Cr-Ru compound CrRu5 (Cm, No. 8)
functional: r2SCAN
shortest Cr–Ru bond length: 2.60 Å
Ru–Ru nearest-neighbor distance: 2.63 Å

cerium iron germanide CeFe2Ge2 (I4/mmm, No. 139)
functional: r2SCAN
Fe-site Vzz: -1.03 ×10²¹ V/m²
asymmetry parameter η of the Fe EFG tensor: 0.00
Ge-site Vzz: 8.92 ×10²¹ V/m²
asymmetry parameter η of the Ge EFG tensor: 0.00
abs(CQ) for Ge: 42.3 MHz
highest Ge NQR frequency: 7.04 MHz

scandium tin selenide Sc4SnSe3 (I4/mmm, No. 139)
functional: HSE06
calculated fundamental gap including spin–orbit effects: 0.00 eV

Li6GeO4Br2 (F-43m)
functional: r2SCAN
Br 4p orbital occupancy per atom: 5.7
mean energy of the filled bromine 4p states measured from the valence band edge: -1.34 eV

SbAt3Br2Cl6 (P-1)
functional: r2SCAN+rVV10
energy above hull (E_hull): 12 meV per atom
theoretical density: 4.60 g/cm3
formation energy E_f calculated with spin–orbit coupling (SOC): -0.589 eV atom⁻¹

yttrium scandium gallium nitride Y2ScGaN4 (Pmm2, No. 25)
functional: HSE06
calculated energy band gap: 1.6 eV

sodium lead oxide Na6PbO5 (I4mm, No. 107)
functional: r2SCAN shifted to the HSE06 gap
calculated absorption threshold measured from the band-gap energy: 0.51 eV
photon energy hν at the 10 per micron onset of direct absorption: 3.49 eV
α at 589 nm (direct transitions only): 0.00 per μm
photovoltaic efficiency limit of a 0.5 μm film from direct optical transitions: 2.7 %

barium nickel silver silicide Ba2NiAg3Si2 (P3m1, No. 156)
functional: r2SCAN+rVV10
average DOS within approximately ±0.2 eV of the Fermi level: 0.418 states/eV per atom